First-principles data

| formula | space group | theory | remark | result |
|---|---|---|---|---|
| Tb2O(SeO3)2 | P4_2/ncm, tetragonal | r²SCAN | 4f moments left out | magnetic moment 0.00 μB per formula unit |
| NaLi2Ni(CO3)(PO4) | P2_1, monoclinic | r²SCAN+U | - | total magnetization 0.00 μB per formula unit |